DFT results

crystal	symmetry	functional	remark	total magnetic moment [μB per formula unit]
rhombohedral LiSr2Rh	R3m	r2SCAN+rVV10	-	0.00
CsGaO2	I-42d	PBEsol	-	0.00
orthorhombic Bi2Fe4O9	Pbam	BLYP	in its own antiferromagnetic order	0.00
tetragonal Mn2Au3Al	P4mm	WC	another spin order may be lower	8.01
tetragonal KNiCuP2	P4/nmm	r2SCAN	-	0.00
orthorhombic Pr2Ti3O8I2	Pbcn	r2SCAN	4f moments left out	0.00
orthorhombic TlMnBr3	Pnma	r2SCAN+U	-	0.00
monoclinic SrPr11MgBr35	Pm	r2SCAN+rVV10	4f moments left out	0.00
triclinic TlSrPb2SnV3O12	P-1	HSE06	-	0.00
tetragonal ErCoC	P42/mmc	r2SCAN	4f moments left out	0.00
tetragonal Cs2KCl	I-42d	PBE	-	0.00
orthorhombic MgGa2SiN4	Pmn21	HSE06+D3	-	0.00
CdMnSe2	Pmm2	LDA	not the ground state	5.0
monoclinic Cu2SiTe3	Cc	r2SCAN+rVV10	-	0.00
orthorhombic Ba2GeSiP4	Pbca	r2SCAN	-	0.00
cubic CsTiF3	Pm-3m	r2SCAN	another spin order may be lower	2.0